* MgNiH₂ [P4/mmm, no. 123]: DFT (r2SCAN) unit-cell volume 33.68 Å³, number of atoms in the cell 4
* PuAl₃ [Pm3̄m, no. 221]: DFT (r2SCAN) unit cell volume 75.78 Å³, number of formula units Z 1